First-principles data

When CdZn2S3 (P31m) is calculated with HSE06, the volume of the unit cell (Z = 2) is 260.6 Å³.

When NbPd6Tl (P4/mmm) is calculated with r2SCAN, the volume of the unit cell is 127.4 Å³ and the number of atoms in the cell is 8.

We ran OFR2 on CsVOBrCl3 (P1) and found that its volume of the unit cell (Z = 1) is 189.5 Å³.

When Ba2Au (Fm-3m) is calculated with HSE06, the volume of the unit cell (Z = 4) is 516.4 Å³.

When Ge2BiSbTeSe4 (Cm) is calculated with PET-OMat-S (machine-learned potential), the volume of the unit cell is 530.7 Å³, the number of formula units Z is 2 and the volume per atom is 29.48 Å³.

When B19 MoIr (Pmma) is calculated with PET-MAD-S 1.6 (machine-learned potential), the volume of the unit cell is 59.14 Å³, the number of formula units Z is 2 and the volume per atom is 14.79 Å³.

We ran BEEF-vdW on Au2CuIn4 (R-3m) and found that its volume of the unit cell (hexagonal axes) is 502.3 Å³ and its number of formula units Z is 3.

We ran SCAN+rVV10 on HfMoSe2Te2 (P-3m1) and found that its volume of the unit cell is 149.3 Å³ and its number of atoms in the cell is 6.